First-principles data

| Formula | Space group | Case | Method | HSE06+G0W0 band gap [eV] | Minimum spin-conserving direct band gap (HSE06+G0W0) [eV] | VBM exchange splitting ΔEex (G₀W₀/HSE06) [eV] |
|---|---|---|---|---|---|---|
| Li3Cu3Ni2O8 | R-3m | start: HSE06 | G0W0 from HSE06 | 2.21 | 2.22 | 0.00 |